Computed values

GeSiB₂₃As₂₃ (space group P3m1)
functional: r²SCAN+rVV10
E_form: -0.08 eV/atom

WCr2Ni9 (space group P4/mmm)
functional: r2SCAN meta-GGA
ε_2^inter(3 eV): 21
ε_2^inter(5 eV): 7.5

smithsonite (ZnCO₃), at T = 300 K
functional: r2SCAN meta-GGA
cutoff frequency for 50% of the phonon heat transport: 89 1/cm
cutoff frequency for 90% of the phonon heat transport: 238 1/cm

MnCo₂Ga₄ (space group R3̄m), (011̄5)-oriented surface
functional: r2SCAN meta-GGA
remark: on (01−15), next to Co
dissociative adsorption barrier of gas-phase CH₄ (r2SCAN): 0.936 eV
r2SCAN transition-state energy for CH₄ dissociation: 0.94 eV